Task: estimate the r2SCAN+rVV10 result for a-Te0.69Se0.18Ge0.08In0.05.
Answer: ρ 5.447 g/cc, E-modulus 19.067 GPa, average number of nearest neighbors per atom 2.483 and mean nearest-neighbour bond distance 2.718 angstrom

Q: What does r²SCAN give for Y2RuZn2 (C2/m)?
A: The unscreened free-carrier plasma energy ħω_p is 3.20 eV, the minimum unscreened ħω_p over polarizations is 2.66 eV, the energy of the lowest-lying plasmon is 13.27 eV, the localized surface plasmon resonance quality factor −ε_1/ε_2 at 633 nm is 0.24, the solar absorptance of an opaque sample is 39 % and the T_vis of a 10 nm film is 26 %.